Calculated properties

According to PET-OMat-S (machine-learned potential), ScInAlN3 in P3m1 has a lowest optical phonon at the zone centre (negative if imaginary) of 124.5 cm⁻¹. At the r²SCAN level, LaVBN in P4/nmm, tetragonal (remark: doubtful) shows a lowest optical phonon at the zone centre (negative if imaginary) of 105.0 cm⁻¹. According to PET-OMAD-S (machine-learned potential), AuIn<sub>4</sub> in Ccce, orthorhombic has a lowest optical phonon at the zone centre (negative if imaginary) of 24.21 cm⁻¹. According to PBEsol, PtGeO<sub>2</sub> in R-3m, rhombohedral has a lowest optical phonon at the zone centre (negative if imaginary) of 86.00 cm⁻¹. At the MACE-MPA-0 (machine-learned potential) level, VFeB<sub>8</sub> in P2/m, monoclinic shows a lowest optical phonon at the zone centre (negative if imaginary) of 250.6 cm⁻¹. At the PET-OMat-S (machine-learned potential) level, Ti<sub>2</sub>CuAl in P4/mmm, tetragonal shows a lowest optical phonon at the zone centre (negative if imaginary) of 151.2 cm⁻¹. According to Stillinger-Weber (force field), CdTe (under biaxial strain of +2% in the (001) plane) has a lowest optical phonon at the zone centre (negative if imaginary) of 165.8 cm⁻¹. According to MACE-MPA-0+D3(BJ) (machine-learned potential), cassiterite (SnO<sub>2</sub>) (under biaxial strain of -1% in the (001) plane) has a lowest optical phonon at the zone centre (negative if imaginary) of 87.76 cm⁻¹. At the MACE-MPA-0 (machine-learned potential) level, TiMoC in R3m, rhombohedral shows a lowest optical phonon at the zone centre (negative if imaginary) of 152.9 cm⁻¹. At the r²SCAN level, NiCu2Al in F-43m shows a lowest optical phonon at the zone centre (negative if imaginary) of 177.7 cm⁻¹. At the MACE-MPA-0 (machine-learned potential) level, Lu in P63/mmc (+3% biaxial strain in the (0001) plane, other dimensions held) shows a lowest optical phonon at the zone centre (negative if imaginary) of 56.56 cm⁻¹. According to SevenNet-0 (machine-learned potential), Na<sub>2</sub>NiAlF<sub>7</sub> in Imma, orthorhombic has a lowest optical phonon at the zone centre (negative if imaginary) of -34.27 cm⁻¹. According to PBEsol, half-Heusler ZrNiSn has a lowest optical phonon at the zone centre (negative if imaginary) of 198.9 cm⁻¹, a mean lattice thermal conductivity at 300 K of 16.91 W/(m K) and a mean lattice thermal conductivity at 300 K with a single isotope of each element of 18.50 W/(m K). Experiment gives it a thermal conductivity of 9 W/(m K) (half-Heusler, MgAgAs type, 298 K). At the PET-OMAD-S (machine-learned potential) level, Mg<sub>3</sub>NF<sub>3</sub> in Pm-3m, cubic (under biaxial strain of +1.2% in the (111) plane) shows a lowest optical phonon at the zone centre (negative if imaginary) of 185.0 cm⁻¹, a mean lattice thermal conductivity at 300 K of 16.79 W/(m K), a lattice thermal conductivity across the c axis at 300 K of 16.81 W/(m K), a lattice thermal conductivity along the c axis at 300 K of 16.74 W/(m K) and a mean lattice thermal conductivity at 300 K with a single isotope of each element of 17.16 W/(m K). According to PBEsol, B2AsSb in P-4m2 (at 8 GPa) has a lowest optical phonon at the zone centre (negative if imaginary) of 151.3 cm⁻¹, a mean lattice thermal conductivity at 300 K of 329.7 W/(m K), a lattice thermal conductivity across the c axis at 300 K of 377.2 W/(m K), a lattice thermal conductivity along the c axis at 300 K of 234.6 W/(m K) and a mean lattice thermal conductivity at 300 K with a single isotope of each element of 410.5 W/(m K). At the PBEsol level, LiCdPS<sub>4</sub> in I-4, tetragonal shows a lowest optical phonon at the zone centre (negative if imaginary) of 56.65 cm⁻¹, a mean lattice thermal conductivity at 300 K of 1.632 W/(m K), a lattice thermal conductivity across the c axis at 300 K of 1.504 W/(m K), a lattice thermal conductivity along the c axis at 300 K of 1.887 W/(m K) and a mean lattice thermal conductivity at 300 K with a single isotope of each element of 1.637 W/(m K).